DFT results

r²SCAN gives orthorhombic La4Rh3Si [Pmm2, orthorhombic] a unit-cell volume of 195.4 Å³ and a number of formula units Z of 1.
PET-MAD-S 1.6 (machine-learned potential) predicts that monoclinic Ba2SrPbTeS3 [Pm, monoclinic] has a unit-cell volume (Z = 1) of 259.8 Å³ and a volume per atom of 32.48 Å³.
B3LYP predicts that farringtonite (Mg3(PO4)2) has a unit cell volume (26 atoms) of 325.0 Å³.
r²SCAN predicts that cubic La2Au6In [Fm-3m, cubic] has a unit cell volume of 841.6 Å³ and a number of atoms in the cell of 36.
AM05 gives alpha-Sn [Fd-3m] a unit-cell volume (8 atoms) of 281.4 Å³.
r²SCAN predicts that monoclinic RbGeH3 [P2_1/m, monoclinic] has a unit cell volume of 189.0 Å³ and a number of formula units Z of 2.
PBEsol predicts that tetragonal Co2RuNi2Al5 [P4mm, tetragonal] has a unit cell volume (10 atoms) of 118.8 Å³ and a volume per atom of 11.88 Å³.
PET-OMat-S (machine-learned potential) gives orthorhombic IrCuAl2 [Cmme, orthorhombic] a conventional cell volume of 218.0 Å³, a number of formula units Z of 4 and a volume per atom of 13.62 Å³.
SevenNet-0 (machine-learned potential) gives trigonal Ti2N [P-3m1, trigonal] a conventional cell volume (Z = 1) of 37.18 Å³.
LDA gives AlB2-type NbB2 a conventional cell volume (Z = 1) of 26.82 Å³.
r²SCAN predicts that monoclinic CaIn3Ge4 [Pc, monoclinic] has a unit cell volume (80 atoms) of 1981 Å³.
r²SCAN predicts that orthorhombic Sc7Ge2Te2 [Imm2, orthorhombic] has a conventional cell volume (Z = 2) of 493.5 Å³.
PBEsol gives marcasite-type OsP2 [Pnnm, orthorhombic] a cell volume (6 atoms) of 87.58 Å³.
PBEsol predicts that B2Al4N3As3 [P3m1] has a unit-cell volume of 158.9 Å³, a number of atoms in the cell of 12 and a volume per atom of 13.24 Å³.
optB86b-vdW predicts that tetragonal Mg6AuGa [I4/mmm, tetragonal] has a unit-cell volume (Z = 2) of 320.7 Å³ and a volume per atom of 20.04 Å³.
r2SCAN+U predicts that tetragonal Rb4Ti3F13 [I-4m2, tetragonal] has a unit cell volume (40 atoms) of 695.2 Å³.